DFT results

crystal & symmetry & method & result \\
\hline
Laves phase U$_{2}$Fe$_{3}$Ge & - & r2SCAN & cell volume V 187.7 Å³; number of atoms in the cell 12; volume per atom 15.64 Å³ \\
Cu1 Ga1 Mn1 Se3 & I-42d & r2SCAN+rVV10 & cell volume V 1077 Å³; number of formula units Z 8 \\
As1 C1 Mn1 Na1 O7 & P2$_{1}$ & r2SCAN+U & cell volume V (Z = 2) 301.4 Å³; volume per atom 13.70 Å³ \\
B2 Ge2 H12 N2 & P2$_{1}$/c & r2SCAN+rVV10 & cell volume V 338.6 Å³; number of formula units Z 2 \\
LiNbO3-type MnTiO$_{3}$ & - & r2SCAN & cell volume V (hexagonal axes) 319.5 Å³; number of atoms in the cell 30 \\
K2HgNpO6 & C2/m & r2SCAN & cell volume V 312.8 Å³; number of formula units Z 2 \\
Hf2 Se3 & C2/m & PBEsol & cell volume V (Z = 4) 432.2 Å³ \\
SrNiAl2 & R-3m & MACE-MPA-0 (machine-learned potential) & cell volume V (hexagonal axes, Z = 3) 270.3 Å³ \\
InGaS2 & P63mc & r2SCAN+rVV10 & cell volume V 191.1 Å³; number of atoms in the cell 8 \\
Ag2 Au1 Sn4 & C2/m & r2SCAN & cell volume V (Z = 2) 328.6 Å³ \\
Ag1 I1 Ni1 P1 & R3m & PET-OMat-S (machine-learned potential) & cell volume V (hexagonal axes) 252.8 Å³; number of formula units Z 3 \\
B1 Li1 Mo2 O8 & P2 & r2SCAN & cell volume V 286.3 Å³; number of atoms in the cell 24 \\